Compound & Space group & Theory & Remark & Result \\
\hline
In$_2$Al$_2$PAsSb$_2$ & #38 & r²SCAN & - & volume of the conventional unit cell 447.9 Å³; number of formula units Z 2; volume per atom 27.99 Å³ \\
Rh$_9$Y$_2$La & #166 & r²SCAN & - & cell volume (hexagonal axes) 626.4 Å³; number of formula units Z 3 \\
NiPtSi$_2$ & #31 & GGA-PBE & - & unit-cell volume 111.1 Å³; number of atoms in the cell 8 \\
Ta$_2$YLaO$_8$ & #5 & SevenNet-l3i5+D3(BJ) (machine-learned potential) & - & cell volume V (24 atoms) 314.1 Å³ \\
LuSbI$_6$ & #5 & HSE06+D3 & - & conventional cell volume 702.9 Å³; number of atoms in the cell 16 \\
Pt$_3$Ir$_5$ & #123 & HISS & - & cell volume V (8 atoms) 114.2 Å³; volume per atom 14.28 Å³ \\
ZnCd$_2$S$_3$ & #5 & PET-OMat-S (machine-learned potential) & - & unit-cell volume (24 atoms) 575.7 Å³ \\
Ru$_2$MgGe$_2$ & #139 & LDA & - & conventional cell volume (10 atoms) 163.9 Å³ \\
PbS & #194 & MACE-MPA-0 (machine-learned potential) & - & unit cell volume 110.3 Å³; number of formula units Z 2; volume per atom 27.57 Å³ \\
Ga$_2$Se$_2$Te & #166 & rVV10 & - & unit cell volume (hexagonal axes) 372.4 Å³; number of atoms in the cell 15; volume per atom 24.83 Å³ \\
SnPbTe$_2$ & #25 & PET-MAD-S 1.6 (machine-learned potential) & - & cell volume (Z = 1) 136.4 Å³ \\
LiNaCO$_3$ & #194 & HSE & - & unit cell volume (12 atoms) 143.8 Å³ \\
AuK$_3$SeS & #161 & r²SCAN & - & cell volume V (hexagonal axes) 1197 Å³; number of formula units Z 6 \\
TiSrO$_3$ & #160 & LAK & doubtful & unit cell volume (hexagonal axes, 15 atoms) 183.9 Å³; volume per atom 12.26 Å³ \\
Al$_{10}$VKO$_{17}$ & #8 & PBE+U & - & volume of the conventional unit cell (58 atoms) 649.0 Å³ \\
Cu$_6$Ca$_2$As$_5$ & #139 & r²SCAN & - & unit cell volume 444.1 Å³; number of formula units Z 2 \\
CuKO$_2$ & #63 & r2SCAN+rVV10 & - & cell volume 267.0 Å³; number of formula units Z 4 \\
rock-salt NaBr & Fm-3m & r2SCAN+rVV10 & - & cell volume V 205.1 Å³; number of atoms in the cell 8; volume per atom 25.64 Å³ \\
Ag$_5$Cr & #65 & MACE-MPA-0 (machine-learned potential) & - & cell volume (12 atoms) 214.0 Å³ \\
Sc3Mn4Ge4 & Immm & r²SCAN & - & volume of the unit cell (22 atoms) 376.4 Å³ \\
As$_2$Se$_5$ & #43 & r²SCAN & - & cell volume 1865 Å³; number of atoms in the cell 56; volume per atom 33.30 Å³ \\
La2Au5Al8Si2 & Cmmm & r²SCAN & - & volume of the conventional unit cell (Z = 2) 663.0 Å³ \\
KTh2Se4S2 & Immm & r2SCAN+rVV10 & - & unit cell volume 491.9 Å³; number of formula units Z 2 \\
fluorite-type SrCl2 & Fm-3m & vdW-DF3-opt1 & - & cell volume V (Z = 4) 329.1 Å³ \\